Computed values

compound; symmetry; system; theory; remark; result; expt.
monoclinic ZrO2; -; Sr_Zr–H_i; hybrid DFT (HSE06); shallow levels aren't counted; q_min (most negative stable charge) -3 e; -
RbNdSe2; R-3m; at 300 K; r2SCAN+rVV10; -; "frequency ω at which the normalized cumulative κ_L reaches 50% 53 cm^-1; frequency ω at which the normalized cumulative κ_L reaches 90% 107 cm^-1"; -
CaSn4Te5; I4/mmm; -; r2SCAN+SOC; The undoped crystal's own electrons and holes change the coefficient by 10 μV/K or more up to 10¹⁹ per cm³ at 600 K and up to 10¹⁹ at 900 K, and the second set's often at heavier doping and lower temperature too. Those values hang on the gap, and on giving electrons and holes the same relaxation time. r2SCAN usually makes a gap too narrow. HSE06 gives these bands a gap of 0.32 eV; "300 K thermoelectric power (TEP) without doping 109 μV/K; 600 K thermoelectric power (TEP) without doping 99 μV/K; 900 K thermoelectric power (TEP) without doping 84 μV/K"; -
VCu2 (10-10) surface; P6/mmm; 17.9 Å slab; r2SCAN+rVV10; -; D(E) averaged from about 0.2 eV below to about 0.2 eV above E_F 0.697 states/eV per atom; -
TiTaV2O6; P1; -; r2SCAN+U; -; magnetization M 0.0 μB per atom; -
KAuI2Br2; P21/c; -; r2SCAN+rVV10; -; "Br 4p PDOS per atom integrated over occupied states 5.4; centre of gravity of the occupied Br 4p states with respect to the top of the valence band -1.99 eV"; -
ordered Hf0.25Ti0.75; P63/mmc; -; DFT (r2SCAN); -; "ε_2^inter(0.5 eV) 32; ε_2^inter(0.75 eV) 49; ε_2^inter(1 eV) 40; ε_2^inter(1.25 eV) 34; ε_2^inter(1.5 eV) 32; ε_2^inter(2 eV) 27"; -
LiZn2AlSe4; I-42m; -; MACE-MPA-0 (machine-learned potential); -; ΔH_f -0.9 eV per atom; -
UOs4B4; I41/acd; -; DFT (r2SCAN); -; "largest sphere-integrated spin magnetic moment 1.68 μB; average spin splitting in the highest 1 eV of occupied states 0.037 eV; mean spin splitting ⟨ΔE_s⟩ of the empty bands (lowest 1 eV) 0.030 eV; largest transport spin polarization 9 %; min E(other magnetic orders) − min E(altermagnetic orders) 4.9 meV per magnetic atom"; -
Ca2YTaO6; I4/m; -; DFT (r2SCAN); -; "linear pressure coefficient of E_g 6.2 meV/GPa; computed dE_g/d ln V -0.92 eV; computed hydrostatic deformation potential of the lowest direct gap (dE/d ln V) -0.53 eV; bulk modulus 149 GPa"; -
half-Heusler TaCoSb (110) surface; -; spin polarization neglected; DFT (r2SCAN); -; workfunction 4.4 eV; -
Zr2CuAs4; P-4m2; -; hybrid DFT (HSE06); -; ΔH_f -0.8 eV per atom; -
TiFe2Al5; I4/mmm; -; DFT (r2SCAN); -; mean local plus induced spin moment per Fe atom 2.21 μB; -
IrSb3; Im-3; -; rVV10; -; "compressional wave velocity v_p 4.35 km s⁻¹; transverse acoustic velocity 2.53 km s⁻¹; θ_Debye 278 K"; longitudinal speed of sound = 4675 m/s, or 4.675 km/s (skutterudite, 298 K, ultrasonic), transverse speed of sound = 2717 m/s (skutterudite, 298 K, ultrasonic), Debye temperature = 303 K (skutterudite)
Ru2Pd3Sb5; P21/m; -; r2SCAN+rVV10; -; computed band gap 0.0 eV; -
Pd6CuAu2Zn3; Cmmm; -; hybrid DFT (HSE06); -; "D(E) averaged from about 0.4 eV below to about 0.4 eV above E_F 0.192 states/eV per atom; highest Γ-point phonon frequency of the simulation cell 213.6 cm^-1"; -
RhAs2; P21/c; -; r2SCAN+SOC; The undoped crystal's own electrons and holes change the coefficient by 10 μV/K or more up to 10¹⁹ per cm³ at 600 K and up to 10²⁰ at 900 K, and the second set's often at heavier doping and lower temperature too. Those values hang on the gap, and on giving electrons and holes the same relaxation time. r2SCAN usually makes a gap too narrow. HSE06 gives these bands a gap of 0.68 eV; "smallest principal value of intrinsic σ/τ at 300 K 0.00077 ×10¹⁸ per Ω m s; smallest principal value of intrinsic σ/τ at 600 K 0.15 ×10¹⁸ per Ω m s; smallest principal value of intrinsic σ/τ at 900 K 1.3 ×10¹⁸ per Ω m s"; -
CePa2Pu3P6; C2/m; -; hybrid DFT (HSE06); -; computed band gap 0.0 eV; -
a-HfO2 with a PbRu metal gate; -; -; DFT (r2SCAN); a learned potential made the glass; "vacuum work function of the separated metal slab 3.911 eV; unrelaxed interfacial separation energy per unit area 0.319 J/m^2"; -
Sc6Ga2C; Fm-3m; -; DFT (r2SCAN); -; "Sc 3d PDOS per atom integrated over occupied states 1.8; centre of gravity of the occupied Sc 3d states with respect to the Fermi energy -1.81 eV; Ga 4s PDOS per atom integrated over occupied states 1.3; centre of gravity of the occupied Ga 4s states with respect to the Fermi energy -6.48 eV; Ga 4p PDOS per atom integrated over occupied states 2.9; centre of gravity of the occupied Ga 4p states with respect to the Fermi energy -1.92 eV"; -
BeZnSi2P4; I-4; -; DFT (r2SCAN); signs depend on the cell's orientation; "ionic part of the EO coefficient r63 -0.20 pm/V; ionic part of the EO coefficient r41 -0.19 pm/V; ionic part of the EO coefficient r51 -0.01 pm/V; ionic part of the EO coefficient r13 -0.04 pm/V"; -
AgBS2; I-42d; -; hybrid DFT (HSE06); -; "computed E_g^dir 3.14 eV; computed E_g^SOC 2.99 eV"; -
La2Au2In; P4/mbm; -; DFT (r2SCAN); -; "V_zz(La) 2.25 ×10²¹ V/m²; La quadrupolar coupling constant C_Q (absolute value) 11.2 MHz; highest NQR transition frequency for La 2.39 MHz; V_zz(In) 5.00 ×10²¹ V/m²; EFG asymmetry (In) 0.00"; -
CsMg4P3; P4/mmm; -; PET-OMat-S (machine-learned potential); -; volume per atom 26 A^3/atom; -